- Ba2P7Cl (P21/m), (010) surface: r2SCAN surface energy 0.3 J/m²
- SrSn4 (Cmcm), (110) surface, 4.6 Å film: PET-MAD-S 1.6 (machine-learned potential) surface energy 0.5 J/m²
- Ge4Te3S (R3m), (10-14) surface: r2SCAN+rVV10 surface energy 0.3 J/m²
- Nb3CN2 (P-62m), (10-10) surface, 13.3 Å film: PBEsol surface energy 3.0 J/m²